Calculated properties

| formula | space group | case | method | remark | result |
|---|---|---|---|---|---|
| SnClF | Pnma | - | HSE06 hybrid DFT | - | calculated smallest direct gap 4.27 eV; calculated fundamental gap including spin–orbit effects 4.20 eV; calculated direct band gap with SOC 4.23 eV |
| monoclinic La6InTe5 | C2/m, monoclinic | - | r2SCAN+rVV10 | - | La 5d electron count per atom (filled states) 2.1; barycentre of the filled part of the La 5d band referenced to the Fermi energy -2.72 eV; La 4f electron count per atom (filled states) 0.2; barycentre of the filled part of the La 4f band referenced to the Fermi energy -1.98 eV; In 5s electron count per atom (filled states) 1.2; barycentre of the filled part of the In 5s band referenced to the Fermi energy -5.14 eV |
| triclinic ZnIn3AsSe4 | P1, triclinic | - | DFT (PBEsol) | - | min. optical phonon freq. at Γ (imag. as negative) 59.36 cm⁻¹ |
| tetragonal BeSnSb2(0 0 1) surface | I-42d, tetragonal | a half-occupied layer of Sb termination above BeSn, from the bulk band edges | r2SCAN+rVV10 | - | surface electron affinity 4.6 eV |
| tetragonal MgY2Ni4Sn3 | P-4m2, tetragonal | - | r2SCAN meta-GGA | - | theoretical density 6.992 g/cc; average nearest-neighbor distance ⟨d_NN⟩ 2.636 Å; cell parameter a 4.276 Å; lattice constant c 10.30 Å; avg. 1NN shell distance (Sn site) 2.514 Å |
| orthorhombic CdZn4Te4S(1 5 2) surface | Imm2, orthorhombic | - | r2SCAN+rVV10 | - | γ_surf 0.5 J/m2 |
| CuInO(AsO4) | C2/c | - | r2SCAN+rVV10 | - | magnetic moment 0.0 μ_B/atom |
| M'-LuTaO4 | - | substitutional Zr impurity at the Lu site | r2SCAN with HSE06 band edges | - | ZPL position for hole capture by a center of charge 0 4.81 eV; E_rel (h⁺ capture at q = 0) 0.84 eV; mean phonon energy ħω for hole capture at q = 0 79 meV; Huang–Rhys factor S (lower bound, hole capture, q = 0) 10.7; classical energy barrier for hole capture by multiphonon emission at charge 0 4.65 eV; vertical emission energy for radiative hole capture by the 0 state 3.96 eV |
| ZnCr2Te4 | Fd-3m | at 300 K | r2SCAN+rVV10 | - | frequency below which phonons contribute 50% of κ_L 38 cm⁻¹; frequency below which phonons contribute 90% of κ_L 79 cm⁻¹ |
| tetragonal Cs2BrF | P4/nmm, tetragonal | - | r2SCAN+rVV10 | - | energy separation between the two highest valence bands 0.00 eV |
| germanium replacing silicon at the interface between NiSi(010) and Si(001) | - | 1.69·10¹⁴ at./cm² | HSE06 hybrid DFT | an idealized interface; the same calculation in r2SCAN failed its lab check | energy difference ΔE for Si-site substitution in bulk-like Si, measured from the main interface site 0.04 eV; E(Si site, 3rd atomic layer of Si) − E(main interface site) 0.01 eV; energy on the substitutional site in the first atomic layer of Si relative to the main interface site 0.00 eV; energy for Si-site substitution in the NiSi interior with respect to the main interfacial site 0.41 eV |
| Pd9NiSn2 | P4/mmm | - | PBEsol+DMFT | - | largest persistent d-electron local moment in the paramagnet 0.629 Bohr magnetons; maximum short-time (τ = 0) d-shell moment 1.049 Bohr magnetons |
| rhombohedral Co7Pt6 | R-3m, rhombohedral | - | r2SCAN meta-GGA | - | cobalt 3d density of states at the Fermi energy per eV per cobalt atom 0.90; platinum 5d density of states at the Fermi energy per eV per platinum atom 0.38 |
| monoclinic ZrO2 | - | substitutional Sm impurity at the Zr site, under the most favorable growth conditions for the defect | r2SCAN with HSE06 band edges | further charges may be stable | formation energy for E_F in the middle of the band gap 0.37 eV |
| Co4Al3Ge | P4/mmm | -1% biaxial strain in the (001) plane | DFT (PBEsol) | - | min. optical phonon freq. at Γ (imag. as negative) 108.6 cm⁻¹ |
| orthorhombic SrNb8O14 | Pbam, orthorhombic | - | r2SCAN meta-GGA | - | calculated smallest direct gap 0.43 eV |
| monoclinic RbYGeSe3 | P21/m, monoclinic | Ge–Y exchange defect, charge: 0 | r2SCAN+rVV10 | - | antisite pair formation energy (nearby sites) 1.80 eV |
| rhombohedral Sc3RhPt3 | R-3, rhombohedral | - | r2SCAN meta-GGA | - | mean Sc Bader volume 9.9 Å^3; mean Rh Bader volume 19.8 Å^3; mean Pt Bader volume 23.5 Å^3 |
| orthorhombic Sr3Se2S | Immm, orthorhombic | - | r2SCAN+rVV10 | - | hole mass along the a-axis 0.70 m_e; hole effective mass along c 0.87 m_e; hole effective mass along b 1.0 m_e |
| monoclinic RbTlO(0 1 0) surface | C2/m, monoclinic | thickness t = 11.0 Å | HSE06 hybrid DFT | - | calculated E_gap 1.9 eV |
| tetragonal Al3Au4Zn | P4/mmm, tetragonal | - | DFT (PBEsol) | - | electronic density of states near the Fermi level (within about 0.2 eV) 0.254 states/eV per atom; C11 135.0 GPa; C12 119.5 GPa; C13 135.2 GPa; C33 163.7 GPa; C44 37.99 GPa |
| tetragonal Zn3BeS4 | I-42m, tetragonal | Zn on the S site | r2SCAN with HSE06 band edges | - | trap level E_t − E_v (-/2-) 3.75 eV; trap depth E_c − E_t (-/2-) 0.25 eV |
| Pd2Zn | P-3m1 | - | r2SCAN meta-GGA | - | mean Pd Bader volume 16.0 Å^3; mean Zn Bader volume 11.2 Å^3 |
| FeIn3Ti2O10 | P21 | (101) surface, ending in O over 2 O | r2SCAN+U | - | site-projected magnetic moment of the outermost Fe atoms 3.79 Bohr magnetons |